DFT results

Lu2ZnNi2 (Immm) (-1.5% uniaxial strain along [100]) was studied in HSE06, where its volume equals 17.6 Å³ per atom.